Q: What does HSE06 give for Pb substituting for Sn (site 1 of 2) in SnSiGe2 in Pmc21 (1 in 8)?
A: The calculated largest eigenvalue gap in the neighborhood of the Fermi level is 0.280 eV and the calculated electronic gap between occupied and empty levels is 0.280 eV.

Q: What does RS-DDH give for a bromine-for-iodine substitution (BrI) (site 2 of 2) in K2ScTlI6 in R3 (substitution level 1/24)?
A: The calculated largest eigenvalue gap in the neighborhood of the Fermi level is 4.353 eV and the calculated electronic gap between occupied and empty levels is 4.353 eV.

Q: What does HSE06 give for an arsenic-for-germanium substitution (AsGe) in scheelite HfGeO4 (12.5% As-doped)?
A: The calculated largest eigenvalue gap in the neighborhood of the Fermi level is 3.026 eV, the calculated electronic gap between occupied and empty levels is 1.240 eV, the total magnetization of the cell is 1 μ_B and the largest atomic spin magnetic moment is 0.187 μ_B.

Q: What does r2SCANh give for a cadmium-for-zinc substitution (CdZn) in Zn2Si3O8 in C2/m (substitution level 1/6)?
A: The calculated largest eigenvalue gap in the neighborhood of the Fermi level is 4.709 eV and the calculated electronic gap between occupied and empty levels is 4.709 eV.